First-principles data

- InNi$_2$CoN (#123): DFT-r2SCAN shortest Co–N distance 1.88 Å, shortest Ni–N distance 1.94 Å, shortest Ni–In distance 2.70 Å
- CuNiSr$_2$ (#194): r²SCAN+rVV10 shortest Ni–Cu distance 2.41 Å, shortest Sr–Ni distance 3.12 Å
- SnGaCuSe$_4$ (#82): r²SCAN + spin-orbit coupling (remark: The undoped crystal's own electrons and holes change the coefficient by 10 μV/K or more up to 10¹⁹ per cm³ at 900 K, and the second set's often at heavier doping and lower temperature too. Those values hang on the gap, and on giving electrons and holes the same relaxation time. r2SCAN usually makes a gap too narrow. HSE06 gives these bands a gap of 1.31 eV) intrinsic a-axis conductivity per unit relaxation time (σ$_a$/τ) at T = 600 K 0.0047 ×10¹⁸ per Ω m s, intrinsic a-axis conductivity per unit relaxation time (σ$_a$/τ) at T = 900 K 0.094 ×10¹⁸ per Ω m s, c-axis electrical conductivity per relaxation time σ/τ of the undoped material at 600 K 0.0033 ×10¹⁸ per Ω m s, c-axis electrical conductivity per relaxation time σ/τ of the undoped material at 900 K 0.060 ×10¹⁸ per Ω m s
- Rb3LiPa3S8 (R-3m): r²SCAN+rVV10 theoretical direct band gap 0.53 eV
- PtGe2 (P21/c): DFT-r2SCAN real part of the dielectric function at 633 nm -0.59, imaginary part of the dielectric function at 633 nm 14
- BaCaSnSb2 (Cmc21), at 300 K: r²SCAN+rVV10 phonon frequency below which 50% of the heat is carried for a grain size of 100 nm 31 cm^-1, phonon frequency below which 90% of the heat is carried for a grain size of 100 nm 81 cm^-1
- CaCm$_2$S$_4$ (#122): DFT-HSE06 theoretical band gap 2.89 eV
- Ni$_2$Mn$_3$VP$_6$O$_{24}$ (#1): r²SCAN+U average Bader volume per Ni atom 10.3 Å³, average Bader volume per Mn atom 7.3 Å³, average Bader volume per V atom 6.7 Å³, average Bader volume per P atom 2.8 Å³, average Bader volume per O atom 14.6 Å³
- CrZr$_2$Hf$_3$N$_6$ (#10), uniaxially strained by +2% along [100], zero transverse strain: DFT-PBEsol magnetic moment per atom 0.16 μB/atom
- zinc-blende GaAs (F-43m): PBE+D3 (remark: of the electrons alone, at long wavelengths) RI 3.74, optical birefringence 0.000; vs expt.: refractive index 3.6 (zincblende, single crystal, n0)
- Hg$_4$SSe$_2$Te (#115): PET-OMat-S (machine-learned potential) lowest zone-center optical phonon frequency (negative if imaginary) 17.09 cm^-1
- Cu$_2$LaAsN (#63): DFT-r2SCAN partial DOS of La 5d states at E$_F$ per eV and La atom 0.079, partial DOS of La 4f states at E$_F$ per eV and La atom 0.075, partial DOS of Cu 3d states at E$_F$ per eV and Cu atom 0.23, partial DOS of As 4s states at E$_F$ per eV and As atom 0.025, partial DOS of As 4p states at E$_F$ per eV and As atom 0.56, partial DOS of N 2p states at E$_F$ per eV and N atom 0.26